r2SCAN+rVV10 gives C10H15NO3 (P21) an energy above hull of 149 meV/atom, a cohesive energy of 4.63 eV/atom and a density of 1.49 g/cm³.
DFT-r2SCAN gives CsF7Rb2Sn2 (C2/m) an energy above hull of 57 meV/atom, a cohesive energy of 3.92 eV/atom, a density of 4.08 g/cm³ and a formation energy with spin-orbit coupling of -2.674 eV/atom.
r2SCAN+rVV10 predicts that K3DyY2S6 (C2/m) (remark: 4f levels left out) has an energy above hull of 0.0 meV/atom and a density of 3.53 g/cm³.
DFT-r2SCAN gives B2K3O6Pu (C2/m) an energy above hull of 0.0 meV/atom, a cohesive energy of 5.51 eV/atom, a density of 4.33 g/cm³ and a formation energy with spin-orbit coupling of -2.569 eV/atom.
DFT-r2SCAN predicts that La4N4OSr (I4/m) has an energy above hull of 20 meV/atom, a cohesive energy of 5.75 eV/atom and a density of 6.43 g/cm³.
DFT-r2SCAN predicts that Cr2S2Se (Immm) has an energy above hull of 91 meV/atom, a cohesive energy of 3.97 eV/atom and a density of 4.32 g/cm³.
DFT-r2SCAN gives NpO6TeTl (P1) an energy above hull of 152 meV/atom, a cohesive energy of 4.63 eV/atom, a density of 6.45 g/cm³ and a formation energy with spin-orbit coupling of -1.773 eV/atom.
DFT-r2SCAN predicts that Ca2F6Pd (P4_2/mnm) has an energy above hull of 69 meV/atom, a cohesive energy of 4.74 eV/atom and a density of 3.63 g/cm³.
DFT-r2SCAN gives simonite As3HgS6Tl an energy above hull of 0.0 meV/atom, a cohesive energy of 2.87 eV/atom, a density of 4.71 g/cm³ and a formation energy with spin-orbit coupling of -0.229 eV/atom. In experiments on it, the density is 5.036 g/cm³ (simonite, single crystal, calculated from cell, X-ray cell).
DFT-r2SCAN gives Sb2O5 (Cmmm) an energy above hull of 90 meV/atom, a cohesive energy of 4.08 eV/atom, a density of 5.67 g/cm³ and a formation energy with spin-orbit coupling of -1.313 eV/atom. Measurements on Sb2O5 (C2/c) find a density of 6.7 g/cm³ and a formation enthalpy of -232 kcal/mol (298 K). Measurements on Sb2O5 (cubic) find a cohesive energy of 4.0952 eV per atom (0 K).
r2SCAN+U predicts that BiFeO4 (Cmmm) has an energy above hull of 42 meV/atom, a density of 7.53 g/cm³ and a formation energy with spin-orbit coupling of -1.189 eV/atom.
DFT-r2SCAN predicts that AgO5PSn (C2/c) has an energy above hull of 30 meV/atom, a cohesive energy of 4.76 eV/atom, a density of 5.64 g/cm³ and a formation energy with spin-orbit coupling of -1.790 eV/atom.